Calculated properties

Cs1 Hg1 In1 Se3 [C2/c]
functional: HSE06
calculated E_gap: 1.87 eV

Ir2 Ni3 Pt2 [C2/m]
functional: r2SCAN
rigidity modulus: 106 GPa
Young's modulus E: 280 GPa
ν: 0.32
D_calc: 17.1 g/cm^3
modulus of hydrostatic compression: 253 GPa
A^U: 0.71

Al1 Ga1 Se6 Zn3 [R3]
functional: r2SCAN
vibrational free energy F_vib at T = 50 K: 30 meV per atom
vibrational free energy F_vib at T = 100 K: 26 meV per atom
vibrational free energy F_vib at T = 200 K: 5 meV per atom
vibrational free energy F_vib at T = 298 K: -26 meV per atom
vibrational free energy F_vib at T = 600 K: -165 meV per atom
vibrational free energy F_vib at T = 1000 K: -408 meV per atom

Li6PO5I [F-43m]
functional: HSE06+BSE
electron–hole binding energy of the lowest direct excitonic state: 0.755 eV
photon energy of the first optically allowed exciton resonance: 6.195 eV
absorption edge at α = 10 μm⁻¹: 5.975 eV
power reflection coefficient at 589 nm: 9.130 %
refractive index at 589 nm: 1.866

Ag2Mn2AlS6 [C2/m]
functional: r2SCAN
average phonon frequency of the Ag atoms: 68 cm^-1
average phonon frequency of the Mn atoms: 199 cm^-1
average phonon frequency of the Al atoms: 270 cm^-1
average phonon frequency of the S atoms: 225 cm^-1

Ag3 Al4 Ga1 [Pmn21]
functional: r2SCAN
Ag 4d partial density of states at the Fermi level per eV per Ag atom: 0.068
Ga 4s partial density of states at the Fermi level per eV per Ga atom: 0.092
Ga 4p partial density of states at the Fermi level per eV per Ga atom: 0.33
Al 3p partial density of states at the Fermi level per eV per Al atom: 0.32

Co3Ni [Pmm2]
functional: r2SCAN
calculated E_gap: 0.00 eV

hcp gadolinium
functional: r2SCAN
mean E_vac for a set of vacancies: 2.02 eV

Sr2Ag2ZrS5 [C2/m], holes
functional: HSE06+SOC
300 K Seebeck coefficient when doped to 1e+18 carriers per cubic centimeter: 446 uV/K
300 K Seebeck coefficient when doped to 1e+19 carriers per cubic centimeter: 253 uV/K
300 K Seebeck coefficient when doped to 1e+20 carriers per cubic centimeter: 95 uV/K
300 K Seebeck coefficient when doped to 1e+21 carriers per cubic centimeter: 26 uV/K

Fe1 K1 Se3 U1 [Cmcm]
functional: HSE06
calculated E_gap: 0.00 eV

Pnma SrH2 (100)/Fd-3m C (110)
functional: r2SCAN+rVV10
shortest interatomic distance across the interface: 1.10 Å

Pt3ZnAl2 [P4/mmm]
functional: r2SCAN
V_zz(Zn): -1.96 ×10²¹ V/m²
quadrupole asymmetry parameter for zinc: 0.00
size of the Zn NMR quadrupolar coupling C_Q: 5.78 MHz
highest nuclear quadrupole resonance frequency of zinc: 1.73 MHz
V_zz(Al): -0.57 ×10²¹ V/m²
quadrupole asymmetry parameter for aluminum: 0.00

EuCl2 [Pnma]
functional: r2SCAN+rVV10
average Bader volume of Eu: 19.7 Å³
average Bader volume of Cl: 26.9 Å³

KMnP [P4/nmm]
functional: r2SCAN
rms atomic displacement of potassium per Cartesian direction at 0 K: 0.061 Å
rms atomic displacement of manganese per Cartesian direction at 0 K: 0.047 Å
rms atomic displacement of phosphorus per Cartesian direction at 0 K: 0.052 Å

I-4 Ni3P(110) on I-42m Cu2ZnSiTe4(001)
functional: r2SCAN+rVV10 with HSE06 band edges
remark: this method failed a lab check: a barrier's change between two metals on one substrate
E_c − E_F at the interface: 0.34 eV
E_F − E_v at the interface: 0.54 eV

Na3NiCr2S6 [C2/m]
functional: r2SCAN shifted to the HSE06 gap
calculated absorption onset energy minus bandgap: 0.06 eV
E_onset (direct absorption, α = 10/μm): 1.71 eV
optical absorption coefficient for vertical transitions at a wavelength of 589 nm: 11 per μm
photovoltaic efficiency limit of a 0.5 μm film from direct optical transitions: 25.7 %

Bi12 Ca1 Ir4 [Im-3]
functional: r2SCAN+rVV10
Ca 3d partial density of states at the Fermi level per eV per Ca atom: 0.13
Ir 5d partial density of states at the Fermi level per eV per Ir atom: 0.34
Bi 6s partial density of states at the Fermi level per eV per Bi atom: 0.044
Bi 6p partial density of states at the Fermi level per eV per Bi atom: 0.17

Ag2 Cd1 Ge1 Se2 Te2 [Fmm2]
functional: r2SCAN+SOC
remark: The undoped crystal's own electrons and holes change the coefficient by 10 μV/K or more up to 10¹⁹ per cm³ at 300 K, up to 10²⁰ at 600 K and up to 10²⁰ at 900 K, and the second set's often at heavier doping and lower temperature too. Those values, of which some even have their sign reversed, hang on the gap, and on giving electrons and holes the same relaxation time. r2SCAN usually makes a gap too narrow. HSE06 gives these bands a gap of 0.41 eV
intrinsic S at 300 K: -38 uV/K
intrinsic S at 600 K: -36 uV/K
intrinsic S at 900 K: -40 uV/K

In12 La3 Mg1 [P4/mmm]
functional: r2SCAN
ΔE_f: -0.46 eV per atom

I-42d CuAlS2 (110)/P-4m2 Si3Ge (112) [diamond structure (110)] heterojunction
functional: HSE06
remark: not checked against measurements
valence band step from Si3Ge to CuAlS2: -1.38 eV
conduction band step from Si3Ge to CuAlS2: 0.91 eV

C16H12N4O22Rb2U [P-1]
functional: r2SCAN+U
V_zz(Rb): -6.22 ×10²¹ V/m²
quadrupole asymmetry parameter for rubidium: 0.44
size of the Rb NMR quadrupolar coupling C_Q: 20.1 MHz
highest nuclear quadrupole resonance frequency of rubidium: 10.3 MHz
V_zz(U): 106 ×10²¹ V/m²
quadrupole asymmetry parameter for uranium: 0.21

Al1 Ba1 Si1 [P-6m2]
functional: r2SCAN
ε″ (interband, 0.5 eV): 0.08
ε″ (interband, 0.75 eV): 2.2
ε″ (interband, 1 eV): 15
ε″ (interband, 1.25 eV): 9.9
ε″ (interband, 1.5 eV): 5.0
ε″ (interband, 2 eV): 10

glassy SiO2-doped ZrO2 (21 mol% SiO2)
functional: r2SCAN+rVV10
remark: a learned potential made the glass
Cahill–Pohl κ_min at 300 K: 1.1 W/m-K
high-temperature limit of the Cahill-Pohl minimum thermal conductivity: 1.2 W/m-K
longitudinal acoustic (LA) sound velocity v_LA: 5.78 km/s
transverse acoustic velocity: 3.07 km/s

YPtSn [P-62m]
functional: r2SCAN
temperature coefficient of resistance (TCR) at 300 K: 0.35 % per K
specific electrical resistance at 77 K: 5.9 uOhm cm
300 K resistivity of a 8 nm line along the most conductive of the three axes: 28 uOhm cm
electronic mean free path λ at T = 300 K weighted by contribution to the current: 12 nm
τ_Drude (300 K): 19 fs
κ_e (Wiedemann–Franz, 300 K): 25 W/m-K

As1 Pd1 Sr1 [P63/mmc], lattice parameters set to SrPdP values
functional: r2SCAN
min. optical phonon freq. at Γ (imag. as negative): 69.39 cm^-1

sodium tetrafluoroaurate [I4/mcm]
functional: r2SCAN
static k value: 4.9

β-(Al0.125Ga0.875)2O3/β-Al0.75In0.5Ga0.75O3, coherently strained to (010)-oriented β-(Al0.125Ga0.875)2O3
functional: a dielectric-dependent hybrid+SOC
remark: this method failed a lab check: barrier for holes
valence band step from β-Al0.75In0.5Ga0.75O3 to β-(Al0.125Ga0.875)2O3: -0.0500 eV

Co2 Ge2 Sr1(101) slab [I4/mmm], a half layer of Sr termination above Co
functional: r2SCAN
workfunction: 2.42 eV

C7H8O3 [P-1]
functional: r2SCAN+rVV10
hole effective mass at 5° from [10−1]: 2.6 m_e
hole effective mass m_h* at 17° from [010]: 8.1 m_e
hole effective mass at 19° from [1−11]: 22 m_e

Mg1 N1 Ni1 [P4/mmm]
functional: r2SCAN
C11: 213 GPa
C12: 52.9 GPa
C13: 65.0 GPa
C33: 595 GPa
C44: 53.1 GPa
C66: 66.6 GPa

La1 N2 O2 Si1 Y1 [P3m1], lattice parameters set to LaYCN2O2 values
functional: HSE06
mean nearest-neighbor separation: 1.931 Å
mean distance between the silicon site and the 2 closest atoms: 1.561 Å

4H-silicon carbide, As on the Si site adjacent to P on the Si site
functional: r2SCAN
metastable double donor level (2+/1+) above E_v: 2.32 eV
metastable donor level (1+/0) above E_v: 2.39 eV